DFT results

| Crystal | Symmetry | System | Method | Formation energy at the VBM for charge state +2 [eV] | Formation energy at the VBM for charge state +1 [eV] | Formation energy at the VBM for charge state 0 [eV] |
|---|---|---|---|---|---|---|
| Mg4Sb2O9 | P-3c1 | Fe on Mg's site, site 4d at 1/3 2/3 0.31, in the growth that favours it most | r²SCAN with HSE06 band edges | -3.20 | -2.37 | 1.05 |